chalcopyrite magnesium silicon phosphide (I-42d, tetragonal)
functional: r²SCAN
mean linear thermal expansion (100 K): -0.1 ppm/K
mean linear thermal expansion (200 K): 2.4 ppm/K
mean linear thermal expansion (300 K): 3.8 ppm/K
mean linear thermal expansion (400 K): 4.4 ppm/K
mean linear thermal expansion (500 K): 4.8 ppm/K
mean linear thermal expansion (700 K): 5.1 ppm/K

orthorhombic AgGaSSe (I2<sub>1</sub>2<sub>1</sub>2<sub>1</sub>, orthorhombic)
functional: r²SCAN
mean linear thermal expansion (200 K): 5.4 ppm/K
mean linear thermal expansion (300 K): 6.3 ppm/K
mean linear thermal expansion (400 K): 6.7 ppm/K
mean linear thermal expansion (500 K): 6.9 ppm/K
mean linear thermal expansion (700 K): 7.0 ppm/K

AlB2-type hafnium diboride (P6/mmm, hexagonal)
functional: r²SCAN
mean linear thermal expansion (1000 K): 7.3 ppm/K
mean linear thermal expansion (1300 K): 7.4 ppm/K

BaSF (C2/m)
functional: r²SCAN
mean linear thermal expansion (100 K): 12.4 ppm/K
mean linear thermal expansion (200 K): 16.7 ppm/K
mean linear thermal expansion (300 K): 17.8 ppm/K
mean linear thermal expansion (400 K): 18.3 ppm/K
mean linear thermal expansion (500 K): 18.5 ppm/K
mean linear thermal expansion (700 K): 18.7 ppm/K